Within r²SCAN, HgZn3S4 in P-43m is found to have a cell volume per atom of 21 Å3/atom.